Computed values

compound, space group, theory, unit-cell volume [Å³], number of formula units Z, volume per atom [Å³]
La₂Sc₂Sn₂N, I4/mmm, r2SCAN, 344.9, 2, 24.64